First-principles data

We ran r²SCAN on cubic Li3Sn (space group Fm-3m) and found that its volume per atom is 17.5 Å³ per atom. We ran r²SCAN on cubic HfPtAuZn (space group F-43m) (remark: metallic, and in good metals electrons carry most of the heat) and found that its Pugh's ratio B/G is 10.8, its longitudinal sound velocity is 3.51 km s⁻¹, its shear sound velocity is 1.01 km s⁻¹, its mean sound speed is 1.15 km s⁻¹, its Θ_D is 133 K and its κ_min is 0.47 W/m·K. When the (11-5) face of monoclinic SbSe2 (space group C2/m) is calculated with r²SCAN+rVV10, the surface energy γ is 0.36 J/m^2. We ran AM05 on tetragonal Co4Ni2Al3In3 (space group I4/mmm) (remark: doubtful: it includes the strain energy of another functional's geometry) and found that its mixing enthalpy with respect to P4/mmm Co2NiAl3 and P4/mmm Co2NiIn3 is 77.62 meV atom⁻¹. When orthorhombic LuScTe2BrCl (space group Pmm2) ((001) biaxial strain, ε = +3%) is calculated with PET-OMAD-S+D3(BJ) (machine-learned potential), the lowest optical phonon frequency at Γ (imaginary shown as negative) is 24.11 1/cm. When valence-band holes in breyite (CaSiO3) is calculated with r²SCAN with spin–orbit coupling, the thermopower at 900 K for a doping level of 1e+18 cm⁻³ is 770 μV/K, the thermopower at 900 K for a doping level of 1e+19 cm⁻³ is 571 μV/K, the thermopower at 900 K for a doping level of 1e+20 cm⁻³ is 372 μV/K and the thermopower at 900 K for a doping level of 1e+21 cm⁻³ is 169 μV/K. When monoclinic Eu(CO3)F (space group C2) is calculated with r²SCAN, the volume per atom is 11.5 Å³ per atom. We ran r²SCAN on Ir3Si (space group I4/mcm) and found that its ħω_max is 56 meV. We ran r²SCAN+rVV10 on tetragonal PbYBiZrO6 (space group P4bm) and found that its formation enthalpy is -2.65 eV/atom. We ran r²SCAN on amorphous Si0.8Sc0.2O1.9 on 4H-SiC (remark: a learned potential made the glass) and found that its ρ (insulator) is 2.40 g/cm³ and its ion-clamped dielectric constant of the insulator is 2.38. When Ca2SnO4(010)/CeO2(111) is calculated with r²SCAN+rVV10 with HSE06 band edges, the valence band offset (Ca2SnO4 relative to CeO2) is 0.203 eV and the conduction band offset (Ca2SnO4 relative to CeO2) is 1.20 eV. When AlSbO3S (space group P-1) is calculated with r²SCAN+rVV10, the formation enthalpy is -2.00 eV/atom. When orthorhombic Rb2LiAlAs2 (space group Ibam) is calculated with r²SCAN+rVV10, the average Bader volume of Rb is 29.2 Å³, the average Bader volume of Li is 4.0 Å³, the average Bader volume of Al is 7.7 Å³ and the average Bader volume of As is 43.9 Å³. When melt-quenched amorphous In–Zn–W–Ga–O (18 at.% In, 10.4 at.% Zn, 6.1 at.% W, 3.8 at.% Ga and 61.6 at.% O) is calculated with r²SCAN+rVV10 (remark: a learned potential made the glass), the c_v (harmonic, 500 K) is 0.437 kJ/(kg K) and the c_v (harmonic, 600 K) is 0.451 kJ/(kg K). When tetragonal Hf2Nb2Zn (space group I4/mmm) is calculated with r²SCAN, the bulk elastic modulus is 131 GPa. We ran r²SCAN on Ag3(PF6)Br2 (space group C2/m) and found that its E(VB) − E(VB−1) is 0.31 eV. When tetragonal Y2FeNi3P4 (space group P-4m2) is calculated with r²SCAN, the d_NN(Ni–P) is 2.25 Å, the d_NN(Fe–P) is 2.32 Å and the d_NN(Y–P) is 2.97 Å. When orthorhombic BaDy2S4 (space group Pnma) (at 300 kelvin) is calculated with r²SCAN+rVV10, the frequency at which the normalised accumulated lattice thermal conductivity for 100 nm crystallites reaches 50% is 58 1/cm and the frequency at which the normalised accumulated lattice thermal conductivity for 100 nm crystallites reaches 90% is 112 1/cm. When tetragonal MnFe2Pt3 (space group P4/mmm) is calculated with HSE (remark: not the ground state), the volume per atom is 14.8 Å³ per atom. When tetragonal Fr4TcO5 (space group I4) is calculated with r²SCAN, the Tc 4d electron count per atom (filled states) is 4.4, the band center ε_4d − E_VBM of occupied Tc states is -5.73 eV, the O 2p electron count per atom (filled states) is 5.0 and the band center ε_2p − E_VBM of occupied O states is -3.79 eV. When monoclinic CsH2Br3 (space group C2/c) is calculated with r²SCAN+rVV10, the formation enthalpy is -0.90 eV/atom. When monoclinic BiAuO2 (space group C2/c) is calculated with HSE, the formation enthalpy is -0.64 eV/atom. We ran r²SCAN+U on Sr3AlV2O9 (space group P-3m1) and found that its average Sr Bader charge is 1.62 e, its average Al Bader charge is 2.60 e, its average V Bader charge is 2.29 e and its average O Bader charge is -1.34 e. When tetragonal Cs16Ag8In7BrCl48 (space group I4/mmm) is calculated with HSEsol, the density ρ is 4.08 g/cm³ and the E_hull (compound itself excluded from the hull) is 18 meV atom⁻¹. We ran r²SCAN with spin–orbit coupling on valence-band holes in trigonal SrTaAsO6 (space group P312) (remark: The holes are so heavy that they may hop rather than move in bands, which the calculation assumes) and found that its maximum power factor per unit relaxation time (PF/τ) at room temperature is 14 ×10¹⁰ W/(m K² s), its maximum power factor per unit relaxation time (PF/τ) at 600 K is 16 ×10¹⁰ W/(m K² s) and its maximum power factor per unit relaxation time (PF/τ) at 900 K is 16 ×10¹⁰ W/(m K² s). We ran HSE on the (11-20) face of hexagonal Ta2BP (space group P63/mmc) (6.6-Å-thick slab) and found that its computed E_gap is 0.00 eV. When orthorhombic Pd5Ga2Ge (space group Pbam) is calculated with r²SCAN, the average Pd Bader charge is -0.35 e, the average Ga Bader charge is 0.62 e and the average Ge Bader charge is 0.50 e. We ran r²SCAN on CaLaRhGe2 (space group C2/m) and found that its volume per atom is 23.4 Å³ per atom. We ran r²SCAN on tetragonal In2CS (space group P-4m2) and found that its electron effective mass m* is 0.07 m_e. When the Sb_i⁰ defect in tetragonal ordered LaP0.2Sb0.8 (space group I4/mmm) (simulation box of 30 atoms) is calculated with r²SCAN, the DOS near E_F (about ±0.4 eV) is 0.276 states/eV per atom. We ran PET-OMAD-S (machine-learned potential) on La2PdCu (space group Amm2) (remark: doubtful: it relaxed to a cell whose proportions differ from the given one's by over 8%) and found that its volume per atom is 24.0 Å³ per atom. When Sc2MgRh3 (space group P4/mmm) is calculated with r²SCAN, the electron-phonon coupling strength is 0.11, the Σλ_ν/λ for the three lowest phonon branches (ν = 1–3) is 28 %, the T_c is 0.00 K, the T_c^aniso is 0.00 K, the phonon-enhanced Sommerfeld coefficient is 4.9 mJ/(K² mol of formula units) and the spin-summed Fermi-level DOS is 0.31 per eV per atom.